Computed values

At the PET-OMat-S (machine-learned potential) level, Rh7Cd (Fm-3m) shows a lowest optical phonon at the zone centre (negative if imaginary) of 88.42 cm⁻¹.

According to DFT-HSE06, tetragonal ordered In0.5Ga0.5Bi (No. 122) has a calculated band gap of 0.00 eV.

At the r2SCAN shifted to the HSE06 gap level, hexagonal burnt lime (No. 194) shows a refractive index at 589 nm (across c) of 1.78 and a refractive index at 589 nm (along c) of 1.76. As measured, CaO (cubic, Fm-3m) has a refractive index of 1.838 (at 589 nm, 298 K). As measured, CaO (lime, rock-salt, Fm-3m) has a refractive index of 1.846 (at 530 nm).

According to SCAN+rVV10, trigonal ordered Ga0.75Al0.25Se0.75S0.25 (No. 156) has a calculated band gap of 1.45 eV.